| Compound | Symmetry | Method | Result |
|---|---|---|---|
| V7Te12 | C2/m, No. 12 | r2SCAN+rVV10 | 3d-projected local density of states at the Fermi level per eV per vanadium atom 0.44; 5s-projected local density of states at the Fermi level per eV per tellurium atom 0.005; 5p-projected local density of states at the Fermi level per eV per tellurium atom 0.12 |
| Sm3Cu4Ge4 | Immm | r2SCAN meta-GGA | 5d-projected local density of states at the Fermi level per eV per samarium atom 0.32; 3d-projected local density of states at the Fermi level per eV per copper atom 0.086; 4s-projected local density of states at the Fermi level per eV per germanium atom 0.011; 4p-projected local density of states at the Fermi level per eV per germanium atom 0.18 |
| TaCo2Zn | Fm-3m, No. 225 | r2SCAN meta-GGA | 5d-projected local density of states at the Fermi level per eV per tantalum atom 0.31; 3d-projected local density of states at the Fermi level per eV per cobalt atom 0.27; 3d-projected local density of states at the Fermi level per eV per zinc atom 0.011 |
| Hf3Zr3MnBi2 | P-62m | r2SCAN meta-GGA | 5d-projected local density of states at the Fermi level per eV per hafnium atom 0.50; 4d-projected local density of states at the Fermi level per eV per zirconium atom 0.61; 3d-projected local density of states at the Fermi level per eV per manganese atom 0.47; 6s-projected local density of states at the Fermi level per eV per bismuth atom 0.003; 6p-projected local density of states at the Fermi level per eV per bismuth atom 0.050 |